First-principles data

| crystal | space group | method | remark | result |
|---|---|---|---|---|
| Ba<sub>24</sub>MnSi<sub>7</sub>O<sub>40</sub> | I-4m2 | r²SCAN0 | the magnetic order is undecided | net moment per formula unit 3.00 μB |
| Rb<sub>2</sub>ZrF<sub>6</sub> | Cmcm | DFT (r2SCAN) | - | total magnetic moment 0.00 μB/formula unit |
| MnNbCl6 | P-31c | r²SCAN+U+rVV10 | the magnetic order is undecided | magnetic moment per formula unit 6.0 μB |
| Mg<sub>3</sub>CdO<sub>4</sub> | Pmn2<sub>1</sub> | r²SCANh | - | net magnetic moment 0.00 μB per formula unit |
| Cs<sub>2</sub>RuI<sub>6</sub> | Fm-3m | DFT-PBEsol | doubtful: the smearing may have much effect on the result; another spin order may be lower | total spin moment 1.99 μB/formula unit |
| Tl4PaS4 | C2/m | r²SCAN+rVV10 | - | total spin moment 0.00 μB/formula unit |
| Mn<sub>4</sub>P<sub>6</sub>ON<sub>12</sub> | I-43m | DFT (r2SCAN) | - | magnetic moment 0.00 μB per formula unit |
| monoclinic YNaI2Br2 | P2/m | DFT-PBE | - | magnetic moment per formula unit 0.00 μB |